Pd6Ga2S9 in F222 by Meep, on r2SCAN with the gap of HSE06 → polarization contrast ratio of the wire grid at a wavelength of 193 nm 28.3 dB, WGP transmittance T at λ = 193 nm 28 %